DFT results

r²SCAN+rVV10 predicts that SSiTe (No. 14) (T = 300 K) has a median speed (heat carriers along the best direction) of 1.5 km/s and a median lifetime (heat carriers along the best direction) of 12 ps.
r²SCAN+rVV10 gives AgIn5S4Se4 (No. 111) (T = 600 K) a median speed (heat carriers along the best direction) of 1.1 km/s and a median lifetime (heat carriers along the best direction) of 3.8 ps.
r2SCAN gives yttrium titanium oxysulfide (Y2Ti2O5S2) (No. 139) (T = 300 K) a median speed (heat carriers along the worst direction) of 2.8 km/s and a median lifetime (heat carriers along the worst direction) of 30 ps.
r2SCAN gives MnTa2Se4 (C2/m) (at 600 K) a median speed (heat carriers along the worst direction) of 1.2 km/s and a median lifetime (heat carriers along the worst direction) of 6.0 ps.
r2SCAN gives Mg2N3Nb (No. 15) (T = 600 K) a median speed (heat carriers along the best direction) of 4.0 km/s and a median lifetime (heat carriers along the best direction) of 9.2 ps.
r2SCAN predicts that CuFNbO3 (No. 2) (T = 600 K) has a median speed (heat carriers along the worst direction) of 1.5 km/s and a median lifetime (heat carriers along the worst direction) of 3.0 ps.
r²SCAN+rVV10 gives Al2P4Sr3 (No. 58) (T = 600 K) a median speed (heat carriers along the worst direction) of 2.4 km/s and a median lifetime (heat carriers along the worst direction) of 7.1 ps.
r²SCAN+U predicts that FeB2O4 (P-1) (at 300 K) has a median speed (heat carriers along the worst direction) of 2.6 km/s and a median lifetime (heat carriers along the worst direction) of 8.0 ps.